DFT results

r2SCAN gives YMnSi (P4/nmm, no. 129) a largest atomic magnetic moment of 3.59 μ_B, a saturation magnetization of 0.00 T, an absolute value of the spin polarization at E$_F$ of 0.00 % and a ferromagnetic stabilization energy relative to the lowest competing magnetic order of -164 meV per magnetic atom.
r2SCAN+rVV10 predicts that Rb$_2$NaBiSe$_4$ (I$\bar{4}$2m, no. 121) has a D$_{calc}$ of 4.72 g/cm^3, an energy above the lowest-energy combination of other phases of 105 meV per atom and a cohesive energy (E$_{coh}$) of 2.91 eV atom⁻¹.
r2SCAN+U predicts that CaNp$_4$O$_{12}$ (C2/m, no. 12) has a formation energy from the elements of -3.06 eV atom⁻¹.
r2SCAN gives KNH2SO3 (Pbcm) an E$_{hull}$ of 69 meV per atom, a cohesive energy (E$_{coh}$) of 3.97 eV atom⁻¹ and a D$_{calc}$ of 2.23 g/cm^3.
r2SCAN gives PdGaAl4 (I41/amd) a Re ε$_r$ at 633 nm wavelength of 15 and an imaginary part of the dielectric function at 633 nm of 19.
revTPSS predicts that NbTiFe (Imma, no. 74) has a calculated band-gap energy of 0.00 eV.
HSE06 predicts that ordered Cr$_3$Sn$_{0.5}$Ge$_{0.5}$ (P$\bar{6}$m2, no. 187) (1/1 SL) has an electronic density of states near the Fermi level (within about 0.4 eV) of 0.441 states/eV per atom.
HSE06 predicts that the (110) facet of CoCrO$_4$ (Cmcm, no. 63) (outermost layer O, subsurface Cr and 2 O, from the bulk band edges) has a surface ionization energy of 9.17 eV.